According to HSE06, C6H6CdCl2N4 in No. 14 has a computed bandgap energy of 4.22 eV. According to HSE06, BaMgZn2Ga2 in P-3m1 has a lowest ω_opt(Γ) (< 0 if imaginary) of 53.52 cm^-1. At the r2SCAN level, Y3Pt7Au2 in R-3m shows a compression modulus of 175 GPa. According to r²SCAN+rVV10, a (010) slab of orthorhombic MoF6 has a specific surface energy of 0.12 J m-2. At the r²SCAN+rVV10 level, CsSrAcBr6 in P-31c shows a mean atomic volume of 44.3 Å^3/atom. At the r2SCAN level, Na2Be2Si3O9 in Pnma shows an electric field gradient Vzz at Na of 0.72 ×10²¹ V/m², a Na-site field-gradient asymmetry parameter of 0.36, a Na quadrupolar coupling constant CQ (absolute value) of 1.80 MHz, a position of the highest-frequency peak in the sodium NQR spectrum of 0.920 MHz, an electric field gradient Vzz at Be of 0.33 ×10²¹ V/m² and a Be-site field-gradient asymmetry parameter of 0.77. At the r2SCAN level, Hf2Ti5In5 in No. 12 shows a nearest-neighbour spacing d(Ti–Ti) of 2.89 Å, a NN Ti–In separation of 2.91 Å and a NN Hf–In separation of 2.96 Å. According to r²SCAN+U, In6PuO12 in No. 148 has a net magnetization of 0.096 T.